According to DFT-r2SCAN, YGa2 [Imma] has a Fermi-level density of states of 0.48 per eV per atom. At the DFT-r2SCAN level, Co$_{67}$Hf$_{20}$Nb$_{13}$ amorphous alloy (remark: a learned potential made the glass; this method failed its lab check) shows a lattice thermal conductivity at 300 K of 0.59 W m⁻¹ K⁻¹. According to DFT-r2SCAN, NiRuRhPt [I$\bar{4}$m2, tetragonal] has a V$_{zz}$ at the Ni nucleus of -2.64 ×10²¹ V/m², an EFG asymmetry (Ni) of 0.02, a Ni quadrupolar coupling constant C$_{Q}$ (absolute value) of 10.4 MHz, a highest zero-field quadrupole resonance frequency of the Ni nuclei of 5.18 MHz and an EFG asymmetry (Ru) of 0.04. According to DFT-r2SCAN, Pd$_{5}$PtSb$_{2}$ [Pbam, orthorhombic] has a Fermi-level density of states of 0.81 per eV per atom. At the DFT-r2SCAN level, Cu$_{2}$VGe [P4/mmm, tetragonal] shows a d ln M/d ln V of 4.82 and a bulk modulus under hydrostatic loading of 133 GPa. At the r²SCAN shifted to the HSE06 gap level, Li$_{4}$(OH)$_{3}$Cl [P2$_{1}$/m, monoclinic] shows a direct absorption edge (α = 1 μm⁻¹) of 6.59 eV, a calculated offset of the absorption onset above the band gap of 0.08 eV, a direct absorption edge (α = 10 μm⁻¹) of 7.68 eV, an absorption coefficient at 589 nm from direct transitions of 0.00 per μm and a maximum theoretical PV efficiency for a 0.5-micrometer-thick absorber (direct absorption only) of 0.0 %. According to DFT-r2SCAN, Ir$_{3}$Ga$_{2}$Al [P4/mmm, tetragonal] has an absorption cross section per particle volume (C$_{abs}$/V) for a small sphere immersed in water, 400 to 700 nm of 14 μm²/μm³ and an absorption cross section per particle volume (C$_{abs}$/V) for a small sphere immersed in water, 700 to 1350 nm of 6.1 μm²/μm³. According to DFT-r2SCAN, Nb$_{32}$N$_{3}$ [P2/m, monoclinic] has a Fermi-level DOS projected onto Nb 4d orbitals (per eV per Nb atom) of 0.86 and a Fermi-level DOS projected onto N 2p orbitals (per eV per N atom) of 0.085.